First-principles data

Compound  Space group  Case  Functional  Result  experiment
orthorhombic Cs2P3  Fmmm, No. 69  -  r2SCAN+rVV10 with independent particles and r2SCAN+rVV10's gap  ion-clamped dielectric constant within the independent-particle approximation (IPA) 6.50; polarization anisotropy of the absorption onset 0.26 eV  -
monoclinic InSb2Se4Cl  C2/m, No. 12  -  r2SCAN+rVV10 with independent particles and HSE06's gap  ion-clamped dielectric constant within the independent-particle approximation (IPA) 10.98; polarization anisotropy of the absorption onset 0.29 eV; α at λ = 589 nm 2.31 per μm  -
rhombohedral GaCdPS  R3m, No. 160  -  an independent-particle absorption spectrum (r2SCAN, shifted to HSE06's gap)  ion-clamped dielectric constant within the independent-particle approximation (IPA) 7.11; long-wavelength birefringence in the independent-particle approximation 0.011; independent-particle refractive index in the long-wavelength limit 2.67; polarization anisotropy of the absorption onset 0.29 eV; calculated energy of the absorption threshold above the fundamental gap 0.06 eV  -
trigonal K2SeF6  P-3m1, No. 164  -  r2SCAN with independent particles and HSE06's gap  ion-clamped dielectric constant within the independent-particle approximation (IPA) 2.67; Abbe number V_d 32.9; polarization anisotropy of the absorption onset 0.02 eV; α at λ = 589 nm 0.00 per μm  -
rhombohedral ScLiSe2  R-3m, No. 166  -  an independent-particle absorption spectrum (r2SCAN+rVV10, shifted to HSE06's gap)  ion-clamped dielectric constant within the independent-particle approximation (IPA) 6.81; polarization anisotropy of the absorption onset 0.19 eV; calculated energy of the absorption threshold above the fundamental gap 1.03 eV  -
orthorhombic SnRb2As2  Ibam, No. 72  -  an independent-particle absorption spectrum (r2SCAN+rVV10, shifted to HSE06's gap)  ion-clamped dielectric constant within the independent-particle approximation (IPA) 6.47; polarization anisotropy of the absorption onset 0.02 eV; calculated energy of the absorption threshold above the fundamental gap 0.38 eV  -
rhombohedral BaNa2Rb2P2  R-3m, No. 166  -  r2SCAN+rVV10 with independent particles and HSE06's gap  ion-clamped dielectric constant within the independent-particle approximation (IPA) 6.75; polarization anisotropy of the absorption onset 0.05 eV; α at λ = 589 nm 27.76 per μm  -
monoclinic GaTe  -  gap: HSE06, wavelength: 589, thickness: 500  r2SCAN+rVV10 with independent particles and HSE06's gap  ion-clamped dielectric constant within the independent-particle approximation (IPA) 8.94  electronic permittivity 6.2
tetragonal InNaTe2  I4/mcm, No. 140  -  r2SCAN+rVV10 with independent particles and G0W0's gap  ion-clamped dielectric constant within the independent-particle approximation (IPA) 7.68; polarization anisotropy of the absorption onset 0.19 eV  -
orthorhombic Tl2P2S6  Immm, No. 71  -  r2SCAN with independent particles and optB86b-vdW's gap  ion-clamped dielectric constant within the independent-particle approximation (IPA) 7.11; polarization anisotropy of the absorption onset 0.25 eV  -
hexagonal LiNa2Sb  P6_3/mmc, No. 194  gap: HSE06, wavelength: 760, thickness: 500  r2SCAN with independent particles and HSE06's gap  ion-clamped dielectric constant within the independent-particle approximation (IPA) 7.15  -
RbAu  Cmcm  -  r2SCAN+rVV10 with independent particles and r2SCAN+rVV10's gap  ion-clamped dielectric constant within the independent-particle approximation (IPA) 11.90; polarization anisotropy of the absorption onset 0.67 eV  -